Calculated properties

Formula & Symmetry & Theory & Cell volume [Å³] & Number of atoms in the cell \\
\hline
C8H8Ag2N4O5S & P-1 & r2SCAN+rVV10 & 555.0 & 56 \\